Calculated properties

[r2SCAN+rVV10] NiAs-type IrSb: net moment = 0.0 μB per atom